Task: estimate the SevenNet-l3i5 (machine-learned potential) result for La2Co4Si3Ge in Amm2.
Answer: conventional cell volume (20 atoms) 328.4 Å³ and volume per atom 16.42 Å³

Q: What does PET-OMat-S (machine-learned potential) give for cubic strontium difluoride?
A: The conventional cell volume (Z = 4) is 201.8 Å³.

Q: What does PBEsol+SOC give for Al2AsSb in P-4m2?
A: The conventional cell volume is 104.0 Å³ and the number of atoms in the cell is 4.

Q: What does HSE06 give for NbAuZn2 in Cmmm?
A: The conventional cell volume is 127.9 Å³ and the number of atoms in the cell is 8.

Q: What does r2SCAN give for ScCoSn in P4/nmm?
A: The conventional cell volume is 115.6 Å³ and the number of atoms in the cell is 6.

Q: What does r2SCAN+rVV10 give for Sc3Se3S in C2/m?
A: The conventional cell volume (Z = 4) is 609.6 Å³ and the volume per atom is 21.77 Å³.

Task: estimate the r2SCAN result for La4CuAl3O12 in R-3.
Answer: conventional cell volume (hexagonal axes) 666.0 Å³, number of formula units Z 3 and volume per atom 11.10 Å³

Task: estimate the r2SCAN+rVV10 result for PtIn in Pm-3m.
Answer: conventional cell volume (2 atoms) 34.90 Å³

Q: What does r2SCAN+D3(BJ) give for C2Cl4N3P in Cmcm?
A: The conventional cell volume (40 atoms) is 773.7 Å³.

Q: What does r2SCAN give for Li2Al2TiSi3O12 in P1?
A: The conventional cell volume is 205.4 Å³ and the number of formula units Z is 1.

Q: What does PET-OMat-S (machine-learned potential) give for TiSn3S4Te4 in R3m?
A: The conventional cell volume (hexagonal axes, 36 atoms) is 1041 Å³.

Q: What does PBEsol give for La6Cu2ZnAg3 in I4mm?
A: The conventional cell volume is 601.8 Å³ and the number of atoms in the cell is 24.

Task: estimate the r2SCAN+D3(BJ)+SOC result for LiYSn2 in I4/mmm.
Answer: conventional cell volume (Z = 2) 187.9 Å³

Task: estimate the PBEsol result for HgZnS2 in Cm.
Answer: conventional cell volume 532.5 Å³ and number of atoms in the cell 24

Task: estimate the r2SCAN result for Mg2AlInP2O10 in P21.
Answer: conventional cell volume 422.6 Å³, number of formula units Z 2 and volume per atom 13.21 Å³

Q: What does r2SCAN+rVV10 give for potassium germanium triiodide (KGeI3) in P21?
A: The conventional cell volume is 372.1 Å³ and the number of formula units Z is 2.